* monoclinic NaGaSiGeO6 in C2, monoclinic: DFT-PBEsol cell volume (40 atoms) 441.4 Å³, volume per atom 11.04 Å³
* orthorhombic Ti3Zn in Pmmn, orthorhombic: DFT-r2SCAN cell volume (Z = 2) 129.7 Å³
* monoclinic MoO in C2/m, monoclinic: DFT-r2SCAN cell volume 187.4 Å³, number of formula units Z 8
* rhombohedral Hg3Zn2Se2Te3 in R3m, rhombohedral: Stillinger-Weber (force field) cell volume (hexagonal axes) 871.5 Å³, number of formula units Z 3
* hexagonal VTaC2 in P-6m2, hexagonal: DFT-PBEsol cell volume (Z = 1) 46.93 Å³
* tetragonal NiSbO4 in I41md, tetragonal: DFT-r2SCAN cell volume (Z = 4) 251.9 Å³
* trigonal Fe3Co2Ni5 in P3m1, trigonal: EAM (force field) cell volume 111.7 Å³, number of formula units Z 1
* tetragonal double perovskite Cs2AgAuCl6: DFT-HSE06 cell volume 636.6 Å³, number of atoms in the cell 20